Computed values

MnFeZnN (R3m)
functional: r2SCAN
electric field gradient Vzz at Mn: 0.88 ×10²¹ V/m²
Mn quadrupolar asymmetry parameter ηQ: 0.06
magnitude of e²qQ/h at the Mn site: 7.06 MHz
maximum manganese nuclear quadrupole resonance (NQR) frequency: 2.12 MHz
electric field gradient Vzz at Fe: 3.60 ×10²¹ V/m²
Fe quadrupolar asymmetry parameter ηQ: 0.30

CaMg2Au4 (Immm)
functional: r2SCAN
electric field gradient Vzz at Ca: -1.78 ×10²¹ V/m²
Ca quadrupolar asymmetry parameter ηQ: 0.68
magnitude of e²qQ/h at the Ca site: 1.76 MHz
maximum calcium nuclear quadrupole resonance (NQR) frequency: 0.358 MHz
electric field gradient Vzz at Mg: -0.28 ×10²¹ V/m²
Mg quadrupolar asymmetry parameter ηQ: 0.48

Sc2AuSi2 (P4/mbm)
functional: r2SCAN
electric field gradient Vzz at Sc: -2.62 ×10²¹ V/m²
Sc quadrupolar asymmetry parameter ηQ: 0.53
magnitude of e²qQ/h at the Sc site: 13.9 MHz
maximum scandium nuclear quadrupole resonance (NQR) frequency: 2.90 MHz
electric field gradient Vzz at Si: -3.43 ×10²¹ V/m²

Sr4SbAsI2 (P2/m)
functional: r²SCAN+rVV10
electric field gradient Vzz at Sb: 5.31 ×10²¹ V/m²
Sb quadrupolar asymmetry parameter ηQ: 0.58
magnitude of e²qQ/h at the Sb site: 69.8 MHz
maximum antimony nuclear quadrupole resonance (NQR) frequency: 19.8 MHz
electric field gradient Vzz at As: 3.83 ×10²¹ V/m²
As quadrupolar asymmetry parameter ηQ: 0.54

Sn2AsP (Amm2)
functional: r2SCAN
electric field gradient Vzz at As: -6.00 ×10²¹ V/m²
As quadrupolar asymmetry parameter ηQ: 0.02
magnitude of e²qQ/h at the As site: 45.1 MHz
maximum arsenic nuclear quadrupole resonance (NQR) frequency: 22.6 MHz
electric field gradient Vzz at P: -1.94 ×10²¹ V/m²
P quadrupolar asymmetry parameter ηQ: 0.01

W3B2 (Immm)
functional: r2SCAN
electric field gradient Vzz at B: 0.51 ×10²¹ V/m²
B quadrupolar asymmetry parameter ηQ: 0.25
magnitude of e²qQ/h at the B site: 0.496 MHz
maximum boron nuclear quadrupole resonance (NQR) frequency: 0.251 MHz

AlSn4Sb5 (R3m)
functional: r²SCAN+rVV10
electric field gradient Vzz at Al: -0.85 ×10²¹ V/m²
Al quadrupolar asymmetry parameter ηQ: 0.00
magnitude of e²qQ/h at the Al site: 3.00 MHz
maximum aluminum nuclear quadrupole resonance (NQR) frequency: 0.901 MHz

Cs2SnW3O12 (C2)
functional: r2SCAN
electric field gradient Vzz at Cs: -2.26 ×10²¹ V/m²
Cs quadrupolar asymmetry parameter ηQ: 0.19
magnitude of e²qQ/h at the Cs site: 0.187 MHz
maximum cesium nuclear quadrupole resonance (NQR) frequency: 0.040 MHz
electric field gradient Vzz at Sn: -2.00 ×10²¹ V/m²
Sn quadrupolar asymmetry parameter ηQ: 0.19